DFT results

[r2SCAN+U] NiMnSc₂O₆ [No. 146]: unit cell volume (hexagonal axes, Z = 3) = 314.7 Å³